## Zn-Pd-In compound ZnPd2In [P4/mmm, tetragonal]
PBEsol results
transverse acoustic velocity v_T in polycrystalline form: 2.010 km s⁻¹
Debye temperature Θ_D from the average sound velocity: 270.8 K

## SrAgO2 (strontium silver oxide) [Cmmm, orthorhombic]
r2SCAN results
enthalpy of formation: -1.63 eV atom⁻¹

## NaTbSe2 (sodium terbium selenide) [R-3m, rhombohedral]
r2SCAN+rVV10 results
enthalpy of formation: -2.00 eV atom⁻¹

## Au-Ni compound Au3Ni4 [C2/m, monoclinic]
r2SCAN results
average DOS within approximately ±0.2 eV of the Fermi level: 0.994 states/eV per atom
spin polarization near the Fermi level: -66.17 %
maximum local spin moment: 0.676 μ_B